| compound | symmetry | method | magnetization M [μB per atom] |
|---|---|---|---|
| BaFeGa3 | Pm-3m | r2SCAN | 0.00 |